{"compound": "beta-strontium carbodiimide", "method": "HSE06, of the electrons alone, at long wavelengths", "birefringence δ": 0.409, "real part of the refractive index": 1.715}
{"compound": "NaLi₂LaAs₂", "space_group": "P3̄m1", "method": "r2SCAN meta-GGA", "D_calc [g cm⁻³]": 4.38, "formation energy with respect to competing phases [meV atom⁻¹]": -14, "E_coh [eV/atom]": 3.44}
{"compound": "K2PbMnS4", "space_group": "I222", "method": "r2SCAN meta-GGA", "maximum local magnetic moment [Bohr magnetons]": 3.25, "μ_0M [T]": 0.17, "FM stabilisation energy against the most favourable competing order [meV per magnetic atom]": 2}
{"compound": "Sr₂GeTe", "space_group": "Cmcm", "method": "r2SCAN meta-GGA", "ρ(300 K) [μΩ cm]": 75.0}
{"compound": "PdGeS", "space_group": "P213", "method": "r²SCAN+rVV10", "D_calc [g cm⁻³]": 6.84, "formation energy with respect to competing phases [meV atom⁻¹]": 23, "E_coh [eV/atom]": 4.35}
{"compound": "RhCuAl2", "space_group": "P4/mmm", "method": "SCAN", "density of electronic states g(E) within roughly 0.2 eV on either side of the Fermi level [states/eV per atom]": 0.272, "Fermi velocity averaged over the Fermi surface [10⁵ m/s]": 7.798}
{"compound": "BaGa₂As₂", "space_group": "P2₁/c", "system": "(010) slab, d_slab = 9.9 Å", "method": "BLYP+D3", "remark": "doubtful: it includes the strain energy of another functional's geometry", "E_surf [J/m²]": 1.00}
{"compound": "BiTaMo₂S₆", "space_group": "C2/m", "method": "optB86b-vdW", "formation energy [eV/atom]": -0.93}
{"compound": "RuOCl₃", "space_group": "P4₂/mnm", "method": "r²SCAN+rVV10", "net magnetization [Bohr magnetons per atom]": 0.00}
{"compound": "HgC₂O₂F₃", "space_group": "P1̄", "method": "r²SCAN+rVV10", "formation energy [eV/atom]": -1.34}
{"compound": "HgI2", "space_group": "P-3m1", "method": "r²SCAN+D4", "D_calc [g cm⁻³]": 6.80, "formation energy with respect to competing phases [meV atom⁻¹]": 50, "measured": "HgI2 (α (red, tetragonal), P42/nmc): density = 6.3 g/cm³"}
{"compound": "SnGeSeTe", "space_group": "Pmc2₁", "system": "free-standing 2D crystal, 3-layer slab", "method": "rev-vdW-DF2", "cleavage energy E_cl [J/m²]": 0.52}
{"compound": "fluorite-type NbH2", "space_group": "Fm-3m", "system": "-1.2% uniaxial strain along [001]", "method": "r2SCAN meta-GGA", "lowest optical-branch frequency at the BZ center (negative for an imaginary mode) [cm^-1]": 1057, "phonon-induced electrical resistivity parallel to the basal plane at 300 K [μΩ cm]": 12.79, "c-axis ρ_e-ph at 300 K [μΩ cm]": 14.08, "electron-phonon coupling parameter": 0.460, "electronic MFP λ_e (T = 300 K) [nm]": 6.676}
{"compound": "Cs₂ScInBr₆", "space_group": "Fm3̄m", "method": "HSE06 hybrid DFT", "theoretical direct band gap [eV]": 3.02}
{"compound": "cubic calcium difluoride", "method": "HSE06@PBE", "theoretical VBM–CBM gap [eV]": 9.42, "measured": "band gap = 11.8 eV (indirect)"}
{"compound": "matlockite-type BaFBr", "method": "DFT (PBE)", "average electron effective mass [mₑ]": 0.55}
{"compound": "CdHgS₂", "space_group": "P3m1", "method": "DFT (PBEsol)", "remark": "doubtful", "κ_l,avg (300 K) [W/m-K]": 2.011, "κ_ph(300 K) perpendicular to the c axis [W/m-K]": 2.229, "lattice thermal conductivity in the c direction at 300 K [W/m-K]": 1.575, "mean phonon thermal conductivity κ_ph at 300 K, excluding phonon-isotope scattering [W/m-K]": 2.036}
{"compound": "rhombohedral elemental antimony", "space_group": "R3̄m", "method": "DFT (PBEsol)", "lattice parameter a [Å]": 4.320, "c lattice constant [Å]": 11.07, "D_calc [g cm⁻³]": 6.782, "mean nearest-neighbour distance [Å]": 2.926, "d_min(Sb–first shell) [Å]": 2.926, "longest Sb–neighbour distance in the first coordination sphere [Å]": 3.299, "measured": "a = 4.307, c = 11.273 Å (trigonal), density = 6.68 g/cm³ (α)"}
{"compound": "MgCdZnTe3", "space_group": "P3m1", "method": "DFT-LDA", "reciprocal of the direction-averaged inverse hole effective mass [mₑ]": 0.226}
{"compound": "AlB2-type vanadium diboride", "method": "LAK", "density of electronic states g(E) within roughly 0.2 eV on either side of the Fermi level [states/eV per atom]": 0.371, "Fermi velocity averaged over the Fermi surface [10⁵ m/s]": 5.282}
{"compound": "Ba₃BiN", "space_group": "R3m", "method": "r²SCAN+rVV10", "formation energy with respect to competing phases [meV atom⁻¹]": 55}
{"compound": "Co₆Fe₃Ge₃O₁₆", "space_group": "R3m", "method": "r²SCAN+U", "D_calc [g cm⁻³]": 5.64, "formation energy with respect to competing phases [meV atom⁻¹]": 4}
{"compound": "SbO₂F", "space_group": "C2/m", "method": "r²SCAN+rVV10", "D_calc [g cm⁻³]": 5.67, "E_coh [eV/atom]": 4.06}
{"compound": "RbCrBr₃", "space_group": "C2/c", "method": "r²SCAN+rVV10", "maximum local magnetic moment [Bohr magnetons]": 3.50, "μ_0M [T]": 0.00, "FM stabilisation energy against the most favourable competing order [meV per magnetic atom]": -33}
{"compound": "NiSiP2", "space_group": "P-4m2", "method": "HSE06 with spin-orbit coupling", "HSE06 band gap reduction due to spin-orbit coupling [eV]": 0.00}
{"compound": "CaAgCd", "space_group": "Pnma", "method": "r2SCAN meta-GGA", "hyperbolic bandwidth [eV]": 0.00, "metric chroma (C*)": 2, "L*": 89, "a* value": 0.00, "colour coordinate b*": 2, "minimum plasma energy over polarizations [eV]": 4.44}
{"compound": "thorite (thorium orthosilicate)", "method": "r²SCAN+U+rVV10", "theoretical VBM–CBM gap [eV]": 5.61}
{"compound": "SrLaBi", "space_group": "Imm2", "method": "r2SCAN meta-GGA", "formation energy [eV/atom]": -0.82}
{"compound": "Hf6Co8Be15", "space_group": "Fm-3m", "method": "r2SCAN meta-GGA", "average volume per atom [Å3/atom]": 11.2}
{"compound": "CsIr2SnSb", "space_group": "I4mm", "method": "r2SCAN meta-GGA", "D_calc [g cm⁻³]": 8.79, "formation energy with respect to competing phases [meV atom⁻¹]": 50, "E_coh [eV/atom]": 4.45, "N(E_F) [per eV per atom]": 0.23}
{"compound": "Sc₂Mg₃Ni₂", "space_group": "Cmmm", "method": "r2SCAN meta-GGA", "theoretical VBM–CBM gap [eV]": 0.00}
{"compound": "Rb₂FeCl₄", "space_group": "I4/mmm", "method": "r²SCAN+U+rVV10", "D_calc [g cm⁻³]": 3.10, "formation energy with respect to competing phases [meV atom⁻¹]": -8}